DFT results

CrRu$_3$ (space group P6$_3$/mmc) by DFT (r2SCAN) => cell volume 104.2 Å³, number of formula units Z 2
diamond-cubic Ge (space group Fd-3m) by DFT (r2SCAN) => cell volume 183.0 Å³, number of atoms in the cell 8
GeSnO$_4$ (space group P2$_1$/m) by rigid-ion Morse (force field) (remark: doubtful) => cell volume 140.9 Å³, number of atoms in the cell 12
KMg$_4$PAs$_2$ (space group P4/mmm) by DFT (PBEsol) => cell volume (8 atoms) 193.4 Å³, volume per atom 24.17 Å³
Mg$_2$ZnNi (space group P4/mmm) by DFT (r2SCAN) => cell volume (Z = 1) 61.14 Å³
MgTiO$_3$ (space group P4mm) by DFT (LDA) => cell volume (5 atoms) 58.58 Å³
RaSbI (space group Pnma) by vdW-DF3-opt2 => cell volume 480.7 Å³, number of formula units Z 4
ScSeBr (space group Pmmn) by HSE06+D3 => cell volume (6 atoms) 152.8 Å³, volume per atom 25.46 Å³